Simulation summary

formula, symmetry, functional, remark, total magnetic moment [μB per formula unit]
Cu3FeGaRh3O9, P3m1, r2SCAN+U+rVV10, the magnetic order is undecided, 0.00
orthorhombic scandium molybdenum nitride (ScMo2N4), "Pnnm, orthorhombic", r2SCAN meta-GGA, -, 0.00
Co2PtNi, Cmmm, DFT (PBEsol), another spin order may be lower, 4.44
monoclinic calcium magnesium nickel hydride (CaMg3Ni2H8), "C2/c, monoclinic", r2SCAN meta-GGA, -, 0.00